We ran r2SCAN meta-GGA on sillimanite (Al2SiO5) and found that its magnetic moment is 0.0 μB per atom.